orthorhombic BaGa2O3S (Imm2, #44) by r2SCAN meta-GGA → vib. entropy (50 K) 19.6 J/(mol K), vib. entropy (100 K) 58.1 J/(mol K), vib. entropy (200 K) 126.7 J/(mol K), vib. entropy (298 K) 179.2 J/(mol K), vib. entropy (600 K) 287.7 J/(mol K), vib. entropy (1000 K) 373.8 J/(mol K)
rhombohedral SrCaIrRh3 (R3m, #160) by PBEsol+DMFT → coefficient of the T-linear term in the electronic heat capacity 18.348 mJ/(mol K²)
Mg2ZnMoN4 (I-42m) by r2SCAN meta-GGA → vib. entropy (50 K) 5.6 J/(mol K), vib. entropy (100 K) 28.0 J/(mol K), vib. entropy (200 K) 83.2 J/(mol K), vib. entropy (298 K) 133.6 J/(mol K), vib. entropy (600 K) 248.8 J/(mol K), vib. entropy (1000 K) 344.8 J/(mol K)
rhombohedral HfNb2Si2C5 (R3m, #160) by PBEsol+DMFT → coefficient of the T-linear term in the electronic heat capacity 10.92 mJ/(mol K²)